derived from r2SCAN and from AFQMC on cohesion (with the RPA's size correction) gives AgMg2GaTe4 (I-42m) a cohesive energy by AFQMC per volume of 0.0929 eV/Å³.